formula & symmetry & functional & remark & result \\
\hline
Mn1 O1 Sn1 Y1 & P2$_{1}$/m, No. 11 & r2SCAN & - & magnetic moment per formula unit 0.00 μB \\
Cu2 O6 Sc1 Ta1 & R3, No. 146 & r2SCAN & - & net moment per formula unit 0.48 μB \\
Ca1 F6 Sn2 & Pnnm, No. 58 & PBE & - & magnetic moment 0.00 μB per formula unit \\
Mn6 N2 Na1 Zn1 & P4/mmm, No. 123 & PBE & another spin order may be lower & total magnetic moment 10.52 μB/formula unit \\
Co5 Fe1 & P4/mmm, No. 123 & vdW-DF-C09 & - & total magnetic moment 10.18 μB/formula unit \\
rocksalt cobalt monoxide & - & r2SCAN & - & total spin moment 0.00 μB/formula unit \\
As2 Mo2 O12 Sr1 & P2$_{1}$/c, No. 14 & r2SCAN & - & net moment per formula unit 0.00 μB \\
Mg2 P2 Sr1 & P-3m1, No. 164 & r2SCANh & - & magnetic moment 0.00 μB/formula unit \\